{"formula": "C12H12CoN4O4", "sg": "C2/c", "xc": "r2SCAN+rVV10", "Vzz(Co) [×10²¹ V/m²]": -12.2, "(Vxx − Vyy)/Vzz at the Co site": 0.56, "magnitude of the Co quadrupole coupling constant [MHz]": 124, "maximum cobalt nuclear quadrupole resonance (NQR) frequency [MHz]": 25.7}
{"formula": "Chevrel-phase BaMo6S8", "xc": "DFT (r2SCAN)", "Vzz(Ba) [×10²¹ V/m²]": -9.80, "(Vxx − Vyy)/Vzz at the Ba site": 0.00, "magnitude of the Ba quadrupole coupling constant [MHz]": 55.9, "maximum barium nuclear quadrupole resonance (NQR) frequency [MHz]": 28.0, "Vzz(Mo) [×10²¹ V/m²]": -2.47, "(Vxx − Vyy)/Vzz at the Mo site": 0.41}
{"formula": "Ba4SrIr", "sg": "C2/m", "xc": "DFT (r2SCAN)", "Vzz(Sr) [×10²¹ V/m²]": -1.89, "(Vxx − Vyy)/Vzz at the Sr site": 0.07, "magnitude of the Sr quadrupole coupling constant [MHz]": 13.9, "maximum strontium nuclear quadrupole resonance (NQR) frequency [MHz]": 2.32}
{"formula": "C26H24N2O4", "sg": "P-1", "xc": "r2SCAN+rVV10", "Vzz(N) [×10²¹ V/m²]": -7.50, "(Vxx − Vyy)/Vzz at the N site": 0.16, "magnitude of the N quadrupole coupling constant [MHz]": 3.71, "maximum nitrogen nuclear quadrupole resonance (NQR) frequency [MHz]": 2.93}
{"formula": "La3Ni2Ga3", "sg": "C2/m", "xc": "DFT (r2SCAN)", "Vzz(Ni) [×10²¹ V/m²]": 9.01, "(Vxx − Vyy)/Vzz at the Ni site": 0.35, "magnitude of the Ni quadrupole coupling constant [MHz]": 35.3, "maximum nickel nuclear quadrupole resonance (NQR) frequency [MHz]": 18.0}
{"formula": "LaPdCuSb2", "sg": "P4/nmm", "xc": "DFT (r2SCAN)", "Vzz(La) [×10²¹ V/m²]": 0.53, "(Vxx − Vyy)/Vzz at the La site": 0.00, "magnitude of the La quadrupole coupling constant [MHz]": 2.62, "maximum lanthanum nuclear quadrupole resonance (NQR) frequency [MHz]": 0.562, "Vzz(Cu) [×10²¹ V/m²]": -1.20, "(Vxx − Vyy)/Vzz at the Cu site": 0.00}
{"formula": "NaCmPo2", "sg": "R-3m", "xc": "r2SCAN+rVV10", "Vzz(Na) [×10²¹ V/m²]": -0.039, "(Vxx − Vyy)/Vzz at the Na site": 0.00, "magnitude of the Na quadrupole coupling constant [MHz]": 0.098, "maximum sodium nuclear quadrupole resonance (NQR) frequency [MHz]": 0.049, "Vzz(Po) [×10²¹ V/m²]": 0.29, "(Vxx − Vyy)/Vzz at the Po site": 0.51}
{"formula": "W4Pt5Cu", "sg": "P4/mmm", "xc": "DFT (r2SCAN)", "Vzz(Cu) [×10²¹ V/m²]": 2.72, "(Vxx − Vyy)/Vzz at the Cu site": 0.00, "magnitude of the Cu quadrupole coupling constant [MHz]": 14.5, "maximum copper nuclear quadrupole resonance (NQR) frequency [MHz]": 7.24}